{"compound": "Nb₂MoB₂", "space_group": "P4/mbm", "method": "r2SCAN meta-GGA", "unit cell volume (Z = 2) [Å³]": 122.2}
{"compound": "Ni₂V₄O₉", "space_group": "Cc", "method": "r²SCAN+U", "unit cell volume (60 atoms) [Å³]": 592.2}
{"compound": "PbNiCo₂O₄", "space_group": "P2/m", "method": "PET-MAD-S 1.6 (machine-learned potential)", "unit cell volume (Z = 1) [Å³]": 86.70}
{"compound": "Cd₄SnTe₅", "space_group": "I4/mmm", "method": "MACE-MPA-0 (machine-learned potential)", "unit cell volume [Å³]": 592.9, "number of atoms in the cell": 20}
{"compound": "Mg₂SiGeSe₆", "space_group": "R3", "method": "PET-OMAD-S (machine-learned potential)", "unit cell volume (hexagonal axes) [Å³]": 646.2, "number of formula units Z": 3}
{"compound": "MoNi₂Ga", "space_group": "P4/mmm", "method": "MS0", "unit cell volume (Z = 1) [Å³]": 48.77}
{"compound": "KMg₂Cd₂P₃", "space_group": "R3̄m", "method": "r²SCAN+rVV10", "unit cell volume (hexagonal axes) [Å³]": 562.0, "number of atoms in the cell": 24}
{"compound": "orthorhombic antiperovskite Ca₃SiO", "space_group": "Pnma", "method": "r2SCAN meta-GGA", "unit cell volume [Å³]": 418.0, "number of formula units Z": 4}